Computed values

formula, symmetry, theory, total magnetic moment per formula unit [μB]
FeMn3Si6, P2, DFT-r2SCAN, 0.18